First-principles data

MACE-MPA-0 (machine-learned potential) predicts that PuSi3 (Pm-3m) (remark: not the ground state) has a volume of the conventional unit cell (4 atoms) of 65.42 Å³ and a volume per atom of 16.35 Å³.

r2SCAN+rVV10 predicts that Na2TlGaTe4 (I-42m) has a unit cell volume of 477.1 Å³ and a number of atoms in the cell of 16.

r2SCAN+rVV10 gives BF6Na3 (P21/m) a unit cell volume (20 atoms) of 236.4 Å³ and a volume per atom of 11.82 Å³.

r²SCAN gives GeSi (P21) a unit cell volume of 234.3 Å³ and a number of formula units Z of 6.

PET-OMat-S (machine-learned potential) predicts that Ir7La3Pd2 (R-3m) has a volume of the unit cell (hexagonal axes, Z = 3) of 677.0 Å³ and a volume per atom of 18.81 Å³.

PW91 gives NaZn2 (P6/mmm) a unit cell volume (3 atoms) of 55.70 Å³ and a volume per atom of 18.57 Å³.

r²SCAN predicts that Ca2CsKSb2 (P4mm) has a volume of the conventional unit cell of 250.8 Å³, a number of formula units Z of 1 and a volume per atom of 41.80 Å³.

r²SCAN gives Al3Nb12Ni (Pmmm) a volume of the conventional unit cell (Z = 1) of 274.1 Å³.

r²SCAN predicts that Cu7F48PbSb8 (Fm-3m) has a cell volume V (256 atoms) of 4401 Å³.

PBE gives Sc2C (P-3m1) a volume of the conventional unit cell of 54.10 Å³ and a number of atoms in the cell of 3.

r²SCAN predicts that AsBr2ClSr3 (P4/mmm) has a conventional cell volume (7 atoms) of 238.6 Å³.

PET-OMat-S (machine-learned potential) gives CFe2Ge2LuY (Cm) a cell volume of 221.1 Å³, a number of atoms in the cell of 14 and a volume per atom of 15.79 Å³.

r2SCAN+rVV10 gives Ga2SnGeS6 (Fdd2) a cell volume of 3778 Å³ and a number of atoms in the cell of 160.

r²SCAN gives GeRhV (Pnma) a volume of the conventional unit cell (Z = 4) of 175.1 Å³.

EAM (force field) gives Ni5Ta (F-43m) a cell volume (Z = 4) of 284.6 Å³.

r²SCAN predicts that O6Pb2TaTl (C2/m) has a conventional cell volume (20 atoms) of 285.6 Å³.

r2SCAN+rVV10 gives AlAsSeSi (P3m1) a unit cell volume (Z = 1) of 96.04 Å³.

HISS predicts that As3Ga5Sb2 (R3m) has a volume of the unit cell (hexagonal axes) of 741.7 Å³ and a number of formula units Z of 3.

OFR2 gives Ca3GaO (Pm-3m) a volume of the conventional unit cell (Z = 1) of 106.5 Å³.

r2SCANh predicts that ClO12P3Pb5 (P63/m) has a unit cell volume (42 atoms) of 636.3 Å³.

r²SCAN predicts that Cl2Fe2O4Sr3 (I4/mmm) has a cell volume V (22 atoms) of 363.2 Å³ and a volume per atom of 16.51 Å³.

HSE06 predicts that HfNb2O9Pb3 (P-3m1) has a volume of the conventional unit cell of 203.1 Å³ and a number of atoms in the cell of 15.

r2SCAN+rVV10 predicts that C14H19N2O2 (Cc) has a cell volume V of 1294 Å³, a number of atoms in the cell of 148 and a volume per atom of 8.740 Å³.

r²SCAN gives hcp Hf (P63/mmc) a unit-cell volume (2 atoms) of 44.70 Å³.